DFT results

Formula	Space group	Method	Total DOS at the Fermi energy calculated with SOC [per eV per atom]
La$_{2}$Au$_{5}$Al$_{5}$	Pmmm	DFT (r2SCAN)	0.32